Simulation summary

La3TaReO10 (Cm, no. 8), neutral O vacancy defect, oxygen-rich environment
functional: r²SCAN
formation energy: 3.1 eV

Ti3Pd4Al (Pmma, no. 51), neutral Ti-on-Al antisite defect, 32-atom simulation cell, with respect to the elemental phases
functional: r²SCAN
formation energy: 0.5 eV

Sr10Bi4O3 (I4/mmm, no. 139), neutral Sr vacancy defect (site 2 of 4), 34-atom simulation cell, with respect to the elemental phases
functional: GGA-PBEsol
formation energy: -0.5 eV

Hf4TiN4 (I4/m, no. 87), neutral Ti vacancy defect, titanium-rich environment
functional: r²SCAN
formation energy: 2.3 eV

Mg5PtZn4 (P4/mmm, no. 123), neutral Zn vacancy defect (8-fold site), 40-atom simulation cell, with respect to the elemental phases
functional: OFR2
remark: doubtful: it includes the strain energy of another functional's geometry
formation energy: 0.4 eV

Pd9Au2Zn (P4/mmm), neutral N interstitial, 24-atom cell, from the pure elements
functional: LDA
remark: doubtful: it includes the strain energy of another functional's geometry
formation energy: 0.3 eV

Y6IrO12 (R-3), neutral O vacancy (next to 4 Y), 38-atom cell, from the pure elements
functional: r²SCAN
formation energy: 2.6 eV

Hf6TiC7 (R-3m), neutral H interstitial, 42-atom cell, from the pure elements
functional: HSE
remark: doubtful: it includes the strain energy of another functional's geometry
formation energy: 0.4 eV

Ge3C2 (I-4m2), neutral C vacancy (site 1 of 2), 50-atom cell, Ge-rich
functional: r2SCAN+SOC
remark: doubtful: it includes the strain energy of another functional's geometry
formation energy: 3.2 eV

ScHf5N5 (P-1, no. 2), neutral Hf vacancy defect (site 3 of 3), 33-atom simulation cell, with respect to the elemental phases
functional: r²SCAN
formation energy: 3.0 eV